First-principles data

We ran r2SCAN+U on MnTa2O6 (P42/mnm) (at 300 K) and found that its force from third-order IFCs as % of that from second-order IFCs at classical thermal displacements is 14, its percentage contribution of four-phonon processes to the scattering of heat-carrying phonons is 13 and its percentage of lattice thermal conductivity from wave-like tunnelling is 10.

We ran r²SCAN on AgGeO(AsO₄) (C2/c, no. 15) (T = 600 K) and found that its force from third-order IFCs as % of that from second-order IFCs at classical thermal displacements is 22, its percentage contribution of four-phonon processes to the scattering of heat-carrying phonons is 17 and its percentage of lattice thermal conductivity from wave-like tunnelling is 34.

We ran r²SCAN on La₄VOSe₆ (P6₃mc, no. 186) (T = 300 K) and found that its force from third-order IFCs as % of that from second-order IFCs at classical thermal displacements is 17, its percentage contribution of four-phonon processes to the scattering of heat-carrying phonons is 21 and its percentage of lattice thermal conductivity from wave-like tunnelling is 26.

When InAsO4 (I41/amd) (at 600 K) is calculated with r²SCAN, the force from third-order IFCs as % of that from second-order IFCs at classical thermal displacements is 20, the percentage contribution of four-phonon processes to the scattering of heat-carrying phonons is 15 and the percentage of lattice thermal conductivity from wave-like tunnelling is 19.

We ran r²SCAN on CeMo6S8 (R-3) (at 300 K) and found that its force from third-order IFCs as % of that from second-order IFCs at classical thermal displacements is 14, its percentage contribution of four-phonon processes to the scattering of heat-carrying phonons is 10 and its percentage of lattice thermal conductivity from wave-like tunnelling is 4.

We ran r²SCAN on IrGe₄ (P3₁21, no. 152) (T = 600 K) and found that its force from third-order IFCs as % of that from second-order IFCs at classical thermal displacements is 25, its percentage contribution of four-phonon processes to the scattering of heat-carrying phonons is 9 and its percentage of lattice thermal conductivity from wave-like tunnelling is 12.

When BaMg₂V₂O₈ (R3̄, no. 148) (T = 300 K) is calculated with r²SCAN, the force from third-order IFCs as % of that from second-order IFCs at classical thermal displacements is 15, the percentage contribution of four-phonon processes to the scattering of heat-carrying phonons is 9 and the percentage of lattice thermal conductivity from wave-like tunnelling is 12.

We ran r²SCAN on Ca6ZrS8 (Fm-3m) (at 600 K) and found that its force from third-order IFCs as % of that from second-order IFCs at classical thermal displacements is 25, its percentage contribution of four-phonon processes to the scattering of heat-carrying phonons is 11 and its percentage of lattice thermal conductivity from wave-like tunnelling is 15.

When Nb₂FeNiSn₂ (I4̄2d, no. 122) (T = 300 K) is calculated with r²SCAN, the force from third-order IFCs as % of that from second-order IFCs at classical thermal displacements is 12, the percentage contribution of four-phonon processes to the scattering of heat-carrying phonons is 3 and the percentage of lattice thermal conductivity from wave-like tunnelling is 2.

We ran r²SCAN on InAsO3 (R3m) (at 600 K) and found that its force from third-order IFCs as % of that from second-order IFCs at classical thermal displacements is 21, its percentage contribution of four-phonon processes to the scattering of heat-carrying phonons is 23 and its percentage of lattice thermal conductivity from wave-like tunnelling is 8.

We ran r²SCAN on ε-Ag₃Sn (T = 300 K) and found that its force from third-order IFCs as % of that from second-order IFCs at classical thermal displacements is 28, its percentage contribution of four-phonon processes to the scattering of heat-carrying phonons is 20 and its percentage of lattice thermal conductivity from wave-like tunnelling is 19.

When TaPt3 (Pmmn) (at 300 K) is calculated with r²SCAN, the force from third-order IFCs as % of that from second-order IFCs at classical thermal displacements is 16, the percentage contribution of four-phonon processes to the scattering of heat-carrying phonons is 12 and the percentage of lattice thermal conductivity from wave-like tunnelling is 3.

When MgHfO₃ (R3c, no. 161) (T = 300 K) is calculated with r²SCAN, the force from third-order IFCs as % of that from second-order IFCs at classical thermal displacements is 14, the percentage contribution of four-phonon processes to the scattering of heat-carrying phonons is 4 and the percentage of lattice thermal conductivity from wave-like tunnelling is 2.

When KAl(CO₃)₂ (R3̄, no. 148) (T = 300 K) is calculated with r²SCAN, the force from third-order IFCs as % of that from second-order IFCs at classical thermal displacements is 12, the percentage contribution of four-phonon processes to the scattering of heat-carrying phonons is 12 and the percentage of lattice thermal conductivity from wave-like tunnelling is 5.

When Cu3Au-type TiIr₃ (T = 600 K) is calculated with r²SCAN, the force from third-order IFCs as % of that from second-order IFCs at classical thermal displacements is 19, the percentage contribution of four-phonon processes to the scattering of heat-carrying phonons is 10 and the percentage of lattice thermal conductivity from wave-like tunnelling is 2.

When Ca3UO6 (R-3) (at 600 K) is calculated with r²SCAN, the force from third-order IFCs as % of that from second-order IFCs at classical thermal displacements is 20, the percentage contribution of four-phonon processes to the scattering of heat-carrying phonons is 6 and the percentage of lattice thermal conductivity from wave-like tunnelling is 18.

When NbO(PO₄) (Pna2₁, no. 33) (T = 300 K) is calculated with r²SCAN, the force from third-order IFCs as % of that from second-order IFCs at classical thermal displacements is 13 and the percentage of lattice thermal conductivity from wave-like tunnelling is 53.

We ran r2SCAN+rVV10 on HgCd₂Te₂Se (Cmc2₁, no. 36) (T = 300 K) and found that its force from third-order IFCs as % of that from second-order IFCs at classical thermal displacements is 25, its percentage contribution of four-phonon processes to the scattering of heat-carrying phonons is 33 and its percentage of lattice thermal conductivity from wave-like tunnelling is 15.

We ran r2SCAN+U on double perovskite Ba2NiMoO6 (Fm-3m) (at 600 K) and found that its force from third-order IFCs as % of that from second-order IFCs at classical thermal displacements is 22, its percentage contribution of four-phonon processes to the scattering of heat-carrying phonons is 14 and its percentage of lattice thermal conductivity from wave-like tunnelling is 12.

When Cu₂Sc₂Ge₄O₁₃ (P2₁/m, no. 11) (T = 600 K) is calculated with r²SCAN, the force from third-order IFCs as % of that from second-order IFCs at classical thermal displacements is 21, the percentage contribution of four-phonon processes to the scattering of heat-carrying phonons is 25 and the percentage of lattice thermal conductivity from wave-like tunnelling is 40.

We ran r²SCAN on CuWO₃F₂ (P2₁/m, no. 11) (T = 300 K) and found that its force from third-order IFCs as % of that from second-order IFCs at classical thermal displacements is 14, its percentage contribution of four-phonon processes to the scattering of heat-carrying phonons is 15 and its percentage of lattice thermal conductivity from wave-like tunnelling is 12.

We ran r²SCAN on Sr₂CaO₃ (P3̄m1, no. 164) (T = 600 K) and found that its force from third-order IFCs as % of that from second-order IFCs at classical thermal displacements is 21, its percentage contribution of four-phonon processes to the scattering of heat-carrying phonons is 12 and its percentage of lattice thermal conductivity from wave-like tunnelling is 9.

When CuIn5S8 (C2) (at 600 K) is calculated with r²SCAN, the force from third-order IFCs as % of that from second-order IFCs at classical thermal displacements is 28, the percentage contribution of four-phonon processes to the scattering of heat-carrying phonons is 25 and the percentage of lattice thermal conductivity from wave-like tunnelling is 7.

We ran r²SCAN on chalcopyrite CuBS₂ (T = 300 K) and found that its force from third-order IFCs as % of that from second-order IFCs at classical thermal displacements is 16, its percentage contribution of four-phonon processes to the scattering of heat-carrying phonons is 8 and its percentage of lattice thermal conductivity from wave-like tunnelling is 2.

When Mg2GaPN4 (Pmn21) (at 600 K) is calculated with r²SCAN, the force from third-order IFCs as % of that from second-order IFCs at classical thermal displacements is 18, the percentage contribution of four-phonon processes to the scattering of heat-carrying phonons is 5 and the percentage of lattice thermal conductivity from wave-like tunnelling is 2.

We ran r²SCAN on LiVO₂(TeO₃) (P2₁2₁2₁, no. 19) (T = 300 K) and found that its force from third-order IFCs as % of that from second-order IFCs at classical thermal displacements is 15, its percentage contribution of four-phonon processes to the scattering of heat-carrying phonons is 13 and its percentage of lattice thermal conductivity from wave-like tunnelling is 33.

We ran r²SCAN on Mn₂Al₃ (P4₁32, no. 213) (T = 600 K) and found that its force from third-order IFCs as % of that from second-order IFCs at classical thermal displacements is 22, its percentage contribution of four-phonon processes to the scattering of heat-carrying phonons is 6 and its percentage of lattice thermal conductivity from wave-like tunnelling is 20.

When MoO₃ (P6₃/m, no. 176) (T = 600 K) is calculated with r²SCAN, the force from third-order IFCs as % of that from second-order IFCs at classical thermal displacements is 21, the percentage contribution of four-phonon processes to the scattering of heat-carrying phonons is 25 and the percentage of lattice thermal conductivity from wave-like tunnelling is 18.

We ran r²SCAN on chalcopyrite ZnSiP₂ (I4̄2d, no. 122) (T = 300 K) and found that its force from third-order IFCs as % of that from second-order IFCs at classical thermal displacements is 16, its percentage contribution of four-phonon processes to the scattering of heat-carrying phonons is 6 and its percentage of lattice thermal conductivity from wave-like tunnelling is 1.

We ran r2SCAN+rVV10 on RhSb₃S₈ (R3̄m, no. 166) (T = 600 K) and found that its force from third-order IFCs as % of that from second-order IFCs at classical thermal displacements is 24, its percentage contribution of four-phonon processes to the scattering of heat-carrying phonons is 8 and its percentage of lattice thermal conductivity from wave-like tunnelling is 9.

We ran r²SCAN on CuSi2P3 (Cc) (at 600 K) and found that its force from third-order IFCs as % of that from second-order IFCs at classical thermal displacements is 22 and its percentage contribution of four-phonon processes to the scattering of heat-carrying phonons is 9.

We ran r²SCAN on YInO₃ (P6₃cm, no. 185) (T = 300 K) and found that its force from third-order IFCs as % of that from second-order IFCs at classical thermal displacements is 17, its percentage contribution of four-phonon processes to the scattering of heat-carrying phonons is 3 and its percentage of lattice thermal conductivity from wave-like tunnelling is 4.